Computed values

Within r²SCAN+rVV10, tetragonal zinc gold tin telluride (ZnAu2SnTe4) (I-42m, No. 121) is found to have a mass density of 7.28 g/cm3.
monoclinic Sc2Ni3Ga9 intermetallic (C2/c, No. 15) was studied in r²SCAN, where its n(Ga 4p) per atom summed over filled states equals 2.2 and its centre of gravity of the occupied Ga 4p states with respect to the Fermi energy equals -4.55 eV.
Zr4Fe2In5 (P2/m) was studied in r²SCAN, where its mean atomic volume equals 20.6 A^3/atom.
cubic LiHfPtIn intermetallic (F-43m, No. 216) was studied in GGA-PBEsol, where its ΔHf equals -0.77 eV/atom.
C18H28Cl4N4O10S2Zn (P-1) was studied in r²SCAN+rVV10, where its minimum zinc–oxygen bond distance d_min equals 2.05 Å.
triclinic strontium hafnium oxide (SrHf15O31) (P1, No. 1) was studied in r²SCAN, where its energy above the ground-state hull equals 69 meV per atom, its atomisation energy per atom equals 7.66 eV/atom, its mass density equals 9.59 g/cm3 and its ΔEf with SOC equals -3.712 eV/atom.
Within r²SCAN, monoclinic lanthanum rhodium platinum telluride (La4RhPtTe2) (P2/m, No. 10) is found to have a N(E) within ~0.4 eV of EF of 0.606 states/eV per atom.
Within LDA, tetragonal CoNiAgAl3 intermetallic (P4mm, No. 99) is found to have a calculated E_gap of 0.00 eV.
Li4NBr (R-3m) was studied in r²SCAN shifted to the HSE06 gap, where its static refractive index n(0) equals 1.96, its high-frequency dielectric constant ε∞ equals 3.85, its refractive index at 589 nm equals 2.06, its optical anisotropy Δn in the long-wavelength limit equals 0.065, its birefringence Δn at 589 nm equals 0.064 and its νd equals 13.
Within r²SCAN shifted to the HSE06 gap, trigonal rubidium gadolinium thulium oxide (Rb2GdTmO4) (P-3m1, No. 164) (remark: 4f levels left out) is found to have an absorption threshold for vertical transitions at α = 1 μm⁻¹ of 5.38 eV, a calculated offset of the absorption onset above the band gap of 0.18 eV, an absorption threshold for vertical transitions at α = 10 μm⁻¹ of 5.67 eV, a 589 nm absorption coefficient due to k-conserving transitions of 0.00 per μm and a η_max of an ideal 0.5 μm thick solar cell (direct transitions only) of 0.0 %.
Within r²SCAN+SOC, valence-band holes in rhombohedral yttrium scandium oxide (Y3ScO6) (R-3, No. 148) (remark: The holes are so heavy that they may hop rather than move in bands, which the calculation assumes) is found to have a S (600 K, doping 1e+18 cm⁻³) of 846 μV K⁻¹, a S (600 K, doping 1e+19 cm⁻³) of 647 μV K⁻¹, a S (600 K, doping 1e+20 cm⁻³) of 449 μV K⁻¹ and a S (600 K, doping 1e+21 cm⁻³) of 252 μV K⁻¹.
Within HSE06, orthorhombic cesium magnesium cadmium arsenide (CsMgCd3As3) (Pmm2, No. 25) is found to have a calculated E_gap of 1.16 eV.
tetragonal HgCdSeTe (P-4m2, No. 115) (on the lattice of HgZnSeTe) was studied in LAK, where its calculated Eg^dir equals 0.521 eV.
monoclinic Si2H4O2SSe (Pc, No. 7) was studied in r²SCAN (remark: doubtful: it includes the strain energy of another functional's geometry), where its ΔHf equals -0.48 eV/atom.
K(H2S)(SeH) (Cm) was studied in HSE06, where its net spin moment equals 0.00 μB per atom.
trigonal magnesium aluminum boride (MgAl2B2) (P-3m1, No. 164) (spin-orbit: if heavy) was studied in r²SCAN with the coupling to phonons, where its γ (r2SCAN, with SOC correction if any) equals 8.23 mJ/(mol K²).
triclinic ZnInGaTe3S (P1, No. 1) was studied in GGA-PBEsol (remark: doubtful), where its directional harmonic mean hole mass ⟨1/mh*⟩⁻¹ equals 0.258 mₑ.
Within r²SCAN, Nb2CSi (P63/mmc) is found to have a wavenumber of the lowest-lying optical phonon at the Brillouin zone centre (negative if imaginary) of 113.6 cm-1.
Within r²SCAN, orthorhombic NaTl intermetallic (Cmcm, No. 63) is found to have a free-carrier plasma frequency of 5.04 eV, a Fermi-surface rms average of vF of 7.66 ×10⁵ m/s, an electrical resistivity times electron MFP of 16.7 ×10⁻¹⁶ Ω m², an ωp,min of 2.79 eV, a plasma frequency along the direction where it is highest of 6.04 eV and a ρλ along the most favorable axis of 12.4 ×10⁻¹⁶ Ω m².
CrFeIr6 (P4/mmm) was studied in r²SCAN, where its Vzz at the Cr nucleus equals -0.34 ×10²¹ V/m², its chromium electric field gradient (EFG) asymmetry parameter equals 0.00, its magnitude of CQ(Cr) equals 1.24 MHz, its position of the highest-frequency peak in the chromium NQR spectrum equals 0.621 MHz, its Vzz at the Fe nucleus equals -0.89 ×10²¹ V/m² and its iron electric field gradient (EFG) asymmetry parameter equals 0.00.
Within GGA-PBEsol, tetragonal FeCo3Ni12 intermetallic (P4/mmm, No. 123) is found to have a mean atomic volume of 10.4 A^3/atom.
Within r²SCAN, hexagonal dysprosium nickel arsenide (Dy2NiAs2) (P6_3/mmc, No. 194) is found to have a second-order elastic constant C11 of 183 GPa, a second-order elastic constant C12 of 81.3 GPa, a second-order elastic constant C13 of 69.1 GPa, a second-order elastic constant C33 of 142 GPa and a second-order elastic constant C44 of 66.6 GPa.
orthorhombic ruthenium boride (RuB4) (Pmmn, No. 59) was studied in r²SCAN, where its unscreened intraband plasma energy equals 2.59 eV, its lowest of the three principal unscreened plasma energies equals 1.85 eV, its fraction of incident sunlight absorbed by an opaque specimen equals 60 %, its T_vis of a 10 nm film equals 31 %, its bandwidth of hyperbolic dispersion equals 0.33 eV and its average interband ε₂ between 800 and 2500 nm equals 3.3.
Within r²SCAN with HSE06 band edges, Li incorporated on the Mg sublattice in cubic magnesium phosphide (Mg3P2) (Ia-3, No. 206) (in the growth that favours it most) (remark: further charges may be stable) is found to have a defect formation energy of the +3 charge state for EF at the valence band edge of 1.40 eV, a defect formation energy of the +1 charge state for EF at the valence band edge of 1.81 eV, a defect formation energy of the 0 charge state for EF at the valence band edge of 1.57 eV and a defect formation energy of the -1 charge state for EF at the valence band edge of 1.89 eV.